Simulation summary

[r²SCAN] Cs2LiMnC6N6 (Fm-3m): EFG tensor eigenvalue Vzz for C = -5.87 ×10²¹ V/m², C quadrupolar asymmetry parameter ηQ = 0.00, EFG tensor eigenvalue Vzz for N = -8.90 ×10²¹ V/m², N quadrupolar asymmetry parameter ηQ = 0.00, magnitude of the N quadrupole coupling constant = 4.40 MHz, position of the highest-frequency peak in the nitrogen NQR spectrum = 3.30 MHz
[r²SCAN] GaZn3Cu4Sr2 (P-4m2): EFG tensor eigenvalue Vzz for Sr = -0.58 ×10²¹ V/m², Sr quadrupolar asymmetry parameter ηQ = 0.28, magnitude of the Sr quadrupole coupling constant = 4.29 MHz, position of the highest-frequency peak in the strontium NQR spectrum = 0.710 MHz, EFG tensor eigenvalue Vzz for Ga = -0.43 ×10²¹ V/m², Ga quadrupolar asymmetry parameter ηQ = 0.00
[r²SCAN] TaCa2Na3O6 (Fddd): EFG tensor eigenvalue Vzz for Ca = 2.95 ×10²¹ V/m², Ca quadrupolar asymmetry parameter ηQ = 0.16, magnitude of the Ca quadrupole coupling constant = 2.91 MHz, position of the highest-frequency peak in the calcium NQR spectrum = 0.623 MHz, EFG tensor eigenvalue Vzz for Ta = -3.73 ×10²¹ V/m², Ta quadrupolar asymmetry parameter ηQ = 0.71
[r²SCAN] RhBaBN (P4/nmm): EFG tensor eigenvalue Vzz for Ba = 9.78 ×10²¹ V/m², Ba quadrupolar asymmetry parameter ηQ = 0.00, magnitude of the Ba quadrupole coupling constant = 55.8 MHz, position of the highest-frequency peak in the barium NQR spectrum = 27.9 MHz, EFG tensor eigenvalue Vzz for Rh = -1.01 ×10²¹ V/m², Rh quadrupolar asymmetry parameter ηQ = 0.00